When TiAgZnSn [P4mm] is calculated with LAK, the electronic density of states near the Fermi level (within about 0.2 eV) is 0.516 states/eV per atom and the mean Fermi speed is 3.653 10⁵ m/s.